Task: estimate the r²SCAN result for Mg2RuIrZn2 (space group Amm2) (1 + 1 superlattice) (remark: doubtful: it includes the strain energy of another functional's geometry).
Answer: energy of formation -0.20 eV per atom

Q: What does r2SCAN + SOC give for electrons in Na2ZnSiO4 (space group Pc)?
A: The highest power factor over relaxation time (300 K) is 2.7 ×10¹⁰ W/(m K² s), the highest power factor over relaxation time (600 K) is 7.6 ×10¹⁰ W/(m K² s) and the highest power factor over relaxation time (900 K) is 14 ×10¹⁰ W/(m K² s).

Q: What does r2SCAN+rVV10 give for Sr(001) bonded to fluorite-structured CaF2(111)?
A: The spacing is 2.41 Å.

Q: What does HSE06 give for P_S (site 2 of 4) in S6Sn3Te2Zr (space group #8) (1/12 substitution)?
A: The density of states within about 0.4 eV of the Fermi level is 0.108 states/eV per atom.

Q: What does r2SCAN + SOC give for intermetallic MgFeCo (space group #74)?
A: The orbital moments (spins along a, Co) is 0.077 μB and the orbital moments (spins along c, Co) is 0.075 μB.

Q: What does r2SCAN+rVV10 give for C6H2Br2N2O (space group P212121)?
A: The electrons per atom (filled shells, N 2p) is 3.1, the band centre from the valence band top (filled shells, N 2p) is -4.20 eV, the electrons per atom (filled shells, Br 4p) is 4.9 and the band centre from the valence band top (filled shells, Br 4p) is -2.28 eV.

Task: estimate the HSE06 result for AgCuP2O6 (space group C2/c).
Answer: computed band gap 3.32 eV

Task: estimate the PBEsol result for intermetallic Ba4MgCdBi4 (space group #8).
Answer: bulk modulus 29 GPa

Q: What does r2SCAN+U+rVV10 give for cobalt tantalum oxide (Co4Ta2O9) (space group #165)?
A: The volume is 10.8 Å³ per atom.

Task: estimate the r²SCAN result for intermetallic IrZn2Al (space group #139).
Answer: nearest neighbours (Ir–Al) 2.60 Å and nearest neighbours (Zn–Zn) 2.60 Å

Task: estimate the PBEsol result for magnesium mercury oxide (Mg3HgO4) (space group #187) (remark: doubtful: two programs disagree under PBEsol).
Answer: lowest optical phonon at the zone centre (negative if imaginary) -166.2 cm⁻¹

Task: estimate the r2SCAN+rVV10 shifted to the HSE06 gap result for C32H26O6 (space group #2).
Answer: refractive index at 589 nm (at 34° from a) 1.61, refractive index at 589 nm (at 48° from c) 2.08 and refractive index at 589 nm (at 45° from b) 2.11

Q: What does r2SCAN with HSE06 band edges give for Sr_K in potassium magnesium hydride (K2MgH4) (space group #139) (in equilibrium with the competing phases the host would decompose into)?
A: The formation energy with Fermi level in mid gap is -0.58 eV.

Task: estimate the r2SCAN + SOC result for AsSiTa (space group #129) (remark: The undoped crystal's own electrons and holes change the coefficient by 10 μV/K or more up to 10²¹ per cm³ at 300 K, up to 10²¹ at 600 K and up to 10²¹ at 900 K, and the second set's often at heavier doping and lower temperature too. Those values hang on the overlap, and on giving electrons and holes the same relaxation time. r2SCAN can close a real gap. HSE06 gives these bands no gap).
Answer: undoped Seebeck coefficient (a, 300 K) 17 μV/K, undoped Seebeck coefficient (a, 600 K) 14 μV/K, undoped Seebeck coefficient (a, 900 K) 14 μV/K, undoped Seebeck coefficient (c, 300 K) -18 μV/K, undoped Seebeck coefficient (c, 600 K) -28 μV/K and undoped Seebeck coefficient (c, 900 K) -29 μV/K

Q: What does r2SCAN+rVV10 give for NO6TeY (space group #64)?
A: The electron mass within layers is 9.2 m_e, the electron density of states mass is 7.6 m_e, the effective density of conduction states at 300 K is 5.2e+20 per cm³, the distance to the next conduction band is 0.00 eV, the hole mass is 3.7 m_e and the hole mass within layers is 3.1 m_e.

Task: estimate the r²SCAN result for RhPt3In2 (space group Pmc21).
Answer: permittivity at 633 nm (ε1) -5.8 and permittivity at 633 nm (ε2) 23

Task: estimate the r²SCAN result for IO4Tl (space group #88).
Answer: electron density of states mass 2.1 m_e, effective density of conduction states at 300 K 7.5e+19 per cm³, distance to the next conduction band 0.52 eV, hole mass 3.8 m_e, hole density of states mass 8.5 m_e and effective density of valence states at 300 K 6.2e+20 per cm³

Task: estimate the revPBE+D3 result for B4C (space group Cm).
Answer: energy of formation -0.10 eV per atom
As measured, B4C (R-3m) has a formation enthalpy of -17.1 kcal/mol, or -0.148 eV/atom (298 K).

Task: estimate the r2SCAN with HSE06 band edges result for V_Ge in Cd2GeP4Si (space group #82).
Answer: zero phonon line (electron capture at charge +1) 1.45 eV, relaxation energy (electron capture at charge +1) 0.57 eV, mean phonon energy (electron capture at charge +1) 22 meV, classical barrier to nonradiative capture (electron capture at charge +1) 0.34 eV, emission peak if radiative (electron capture at charge +1) 0.88 eV and emission width at 300 K (electron capture at charge +1) 0.42 eV

Q: What does PET-OMAD-S (machine-learned potential) give for LaNa2S2SbTe2 (space group #10)?
A: The shear modulus (Hill average) is 15.85 GPa, the Young's modulus (Hill average) is 38.62 GPa, the highest zone-centre vibration of the computed cell is 212.3 cm⁻¹, the Poisson's ratio (Hill average) is 0.219, the longitudinal speed of sound in a polycrystal is 3.111 km/s and the transverse speed of sound in a polycrystal is 1.867 km/s.

Q: What does r2SCAN+U give for LaSmCr2O8 (space group I-4m2)?
A: The electron density of states mass is 6.2 m_e, the effective density of conduction states at 300 K is 3.9e+20 per cm³, the distance to the next conduction band of its spin is 0.78 eV, the distance to the conduction bottom of the other spin is 0.04 eV, the hole mass is 4.2 m_e and the hole density of states mass is 2.5 m_e.

Q: What does r2SCAN with HSE06 band edges give for F_O in titanium tin oxide (TiSnO4) (space group #109) (site 8b, x/a = 0, y/b = 0.2, z/c = 0.24) (remark: further charges may be stable)?
A: The zero phonon line (hole capture at charge 0) is 3.11 eV, the relaxation energy (hole capture at charge 0) is 0.83 eV, the mean phonon energy (hole capture at charge 0) is 78 meV, the lower bound on the Huang Rhys factor (hole capture at charge 0) is 10.7, the classical barrier to nonradiative capture (hole capture at charge 0) is 1.56 eV and the emission peak if radiative (hole capture at charge 0) is 2.28 eV.

Task: estimate the r²SCAN result for As2Sc6Se3Te (space group #12).
Answer: mean Bader charge (Sc) 1.61 e, mean Bader charge (As) -1.90 e, mean Bader charge (Te) -1.34 e and mean Bader charge (Se) -1.50 e

Task: estimate the r2SCAN with HSE06's shift result for amorphous Si63P25Y12 oxide (remark: a learned potential made the glass).
Answer: computed Tauc gap 7.037 eV and refractive index at 633 nm 1.538

Task: estimate the r2SCAN+rVV10 result for Ag3TaSe2S2 (space group Cmm2).
Answer: computed least direct gap with spin-orbit coupling 2.35 eV

Task: estimate the GW (G0W0@PBE) result for strontium magnesium titanium oxide (SrMg2Ti2O7) (space group #44).
Answer: computed smallest direct gap 4.853 eV

Q: What does r²SCAN give for cesium silver mercury oxide (Cs8Ag2HgO) (space group #2)?
A: The computed band gap with spin-orbit coupling is 0.00 eV.

Q: What does dielectric-dependent PBE0 give for the a-P2O5/GaN interface (remark: a learned potential made the glass)?
A: The computed insulator gap is 8.908 eV.

Task: estimate the r²SCAN result for samarium cobalt boride (Sm3Co11B4) (space group #191).
Answer: net moment without 4f moments 10.17 μB per formula unit and magnetisation without 4f moments 0.55 T

Task: estimate the PBEsol result for intermetallic FeCo3Al2 (space group #123).
Answer: lattice constant a 2.824 Å, lattice constant c 8.437 Å, density 7.072 g/cm³, mean distance to the nearest neighbour 2.429 Å, shortest distance from Al to its first shell of neighbours 2.450 Å and longest distance from Al to its first shell of neighbours 2.469 Å

Q: What does r²SCAN give for RhZnIn (space group P-62m)?
A: The permittivity at 633 nm (ε1) is -5.5 and the permittivity at 633 nm (ε2) is 20.

Task: estimate the PBEsol result for In7P5As2 (space group R3m).
Answer: lowest optical phonon at the zone centre (negative if imaginary) 27.57 cm⁻¹